r²SCAN+U run on Ba2Sm2Fe4O11 (space group No. 65) finished: unit cell volume (38 atoms) = 479.9 Å³, volume per atom = 12.63 Å³
LDA run on alpha-PtO2 (space group P-3m1) finished: unit cell volume (Z = 1) = 32.45 Å³, volume per atom = 10.82 Å³
HSE06 run on Au2AgIn2Sn (space group No. 115) finished: unit cell volume = 140.0 Å³, number of formula units Z = 1
HSE06 run on CsRbLi2BrCl3 (space group No. 8) finished: unit-cell volume = 481.8 Å³, number of formula units Z = 2
PBEsol run on MgLu2TiO6 (space group P4/mmm) finished: cell volume (Z = 1) = 109.9 Å³
r2SCAN run on Ti3Pt3Ge2Si (space group Imm2) finished: cell volume (Z = 2) = 311.2 Å³
SevenNet-l3i5 (machine-learned potential) run on ZrIrAs (space group No. 44) finished: unit cell volume (12 atoms) = 213.7 Å³
r²SCAN+D3 run on A15 Nb3Sn (space group Pm-3n) finished: volume of the conventional unit cell (8 atoms) = 146.8 Å³
vdW-DF run on AlBP2 (space group No. 35) finished: unit-cell volume = 180.8 Å³, number of formula units Z = 2
SevenNet-l3i5 (machine-learned potential) run on CsBMo2O8 (space group No. 164) finished: unit cell volume = 210.9 Å³, number of formula units Z = 1
PBEsol run on niobium disilicide (space group No. 63) finished: unit cell volume (Z = 4) = 177.1 Å³
HSE06 run on LiBrF6 (space group No. 166) (remark: doubtful: two programs disagree under PBEsol) finished: unit cell volume (hexagonal axes, 24 atoms) = 419.5 Å³
r²SCAN+rVV10 run on Ag2CrCl6 (space group No. 2) finished: unit cell volume = 203.9 Å³, number of formula units Z = 1, volume per atom = 22.66 Å³
PBEsol run on Si (space group Pm-3m) finished: unit cell volume = 15.90 Å³, number of atoms in the cell = 1, volume per atom = 15.90 Å³
r²SCAN+rVV10 run on BeCrV5B7As2O32 (space group No. 3) finished: unit cell volume (48 atoms) = 603.4 Å³
PBEsol run on AcNiBi2 (space group P4/nmm) finished: volume of the unit cell (8 atoms) = 216.6 Å³
PBEsol run on Sc3YIn2Ga3As9 (space group No. 157) finished: unit cell volume = 373.3 Å³, number of atoms in the cell = 18
PET-OMat-S (machine-learned potential) run on NaCrNbS4 (space group No. 10) finished: unit cell volume = 146.1 Å³, number of atoms in the cell = 7
HSE06 run on Mg3Hg2Se5 (space group I-4m2) finished: unit cell volume (20 atoms) = 551.0 Å³, volume per atom = 27.55 Å³
PET-OMat-S (machine-learned potential) run on TiCo6Ge4Si2 (space group No. 187) finished: unit-cell volume = 163.2 Å³, number of formula units Z = 1
r²SCAN+rVV10 run on half-Heusler yttrium platinum antimonide finished: conventional cell volume (12 atoms) = 282.2 Å³
PBEsol run on InGa5N5As (space group No. 156) finished: unit-cell volume (12 atoms) = 163.3 Å³
MACE-MPA-0 (machine-learned potential) run on TiV2Mo (space group No. 225) finished: cell volume (Z = 4) = 235.5 Å³
r2SCAN run on lead-tin yellow type I (space group No. 139) finished: unit cell volume = 212.8 Å³, number of atoms in the cell = 14